Calculated properties

Within GGA-PBEsol, Co₂Cu₃AgSb₂ [R3m] is found to have a cell volume (hexagonal axes) of 361.0 Å³, a number of atoms in the cell of 24 and a volume per atom of 15.04 Å³.

SnCuAg₂ [F4̄3m] was studied in r²SCAN, where its cell volume V equals 278.6 Å³ and its number of atoms in the cell equals 16.

ZrP₂ [Pnma] was studied in PET-MAD-S 1.6 (machine-learned potential), where its cell volume (Z = 4) equals 201.5 Å³.

Within r²SCAN, V₂CuO₆ [Pbcn] is found to have a conventional cell volume (36 atoms) of 355.0 Å³.

Within r²SCAN, AgSbSe₂ [P4/mmm] is found to have a unit-cell volume (4 atoms) of 94.04 Å³.

In₅SrO₈ [F4̄3m] was studied in MACE-MPA-0 (machine-learned potential), where its unit cell volume equals 859.6 Å³ and its number of atoms in the cell equals 56.

Within r²SCAN, Zn₂MgO₃ [P3m1] is found to have a cell volume V of 71.03 Å³, a number of formula units Z of 1 and a volume per atom of 11.84 Å³.

CuLa₂ [I4/mcm] was studied in LDA (remark: doubtful: it relaxed to a cell whose proportions differ from the given one's by over 8%), where its volume of the conventional unit cell equals 303.5 Å³ and its number of formula units Z equals 4.

Within HSE, Sr2CoAuN [P4/mmm] is found to have a volume of the conventional unit cell (5 atoms) of 103.0 Å³.

RbNaMg2As2 [P4mm] was studied in PET-OMat-S (machine-learned potential), where its unit cell volume equals 166.3 Å³ and its number of atoms in the cell equals 6.

Zn₃MgSSe₃ [Cm] was studied in r2SCAN50+SOC, where its unit cell volume equals 361.5 Å³ and its number of atoms in the cell equals 16.

Within GGA-PBEsol, In₄SbAs₂P [P4̄2m] is found to have a cell volume (8 atoms) of 231.7 Å³ and a volume per atom of 28.96 Å³.